Computed values

- CsTmZnTe3 (Cmcm): rev-vdW-DF2 cell volume 839.0 Å³, number of formula units Z 4, volume per atom 34.96 Å³
- FrNa2I2Br (Cm): DFT (PBEsol) cell volume (24 atoms) 899.4 Å³
- NbWSe4 (Cm): r²SCAN+rVV10 cell volume 255.4 Å³, number of formula units Z 2
- TeAsI (P2_1/m): rev-vdW-DF2 cell volume 196.7 Å³, number of formula units Z 2
- Na3MoO4Cl (P4/nmm): revPBE cell volume (Z = 2) 330.1 Å³
- Mg6Pd5Sn (Immm): PET-OMAD-S (machine-learned potential) (remark: doubtful: it relaxed to a cell whose proportions differ from the given one's by over 8%) cell volume (24 atoms) 396.5 Å³
- TaNbCo3Ni (R3m): hybrid DFT (HSE06) cell volume (hexagonal axes, Z = 3) 223.0 Å³
- beta-Ga2O3 (C2/m): PET-OMat-S (machine-learned potential) cell volume (Z = 4) 220.0 Å³
- BaCu2P4 (Fddd): MACE-MPA-0 (machine-learned potential) cell volume 1190 Å³, number of atoms in the cell 56, volume per atom 21.25 Å³
- MnZn4 (Im-3m): SevenNet-0 (machine-learned potential) (remark: not the ground state) cell volume (10 atoms) 173.1 Å³, volume per atom 17.31 Å³
- RbKHg2Sb2Te5Se (Pmn2_1): r²SCANh cell volume 924.2 Å³, number of formula units Z 2
- SiAs4Te7 (P-3m1): r²SCAN+D4 cell volume (12 atoms) 330.2 Å³